- trigonal TiWS₂Se₂ in P-3m1: r2SCAN+D3(BJ) ΔHf -1.03 eV/atom